Within r2SCAN+U shifted to the HSE06 gap, Li2MnCrO4 (lithium manganese chromium oxide) [#15] is found to have a refractive index n for 589 nm light polarised normal to (001) of 2.01, a n (E ∥ b, λ = 589 nm) of 2.14 and a n (E ∥ a, λ = 589 nm) of 2.18.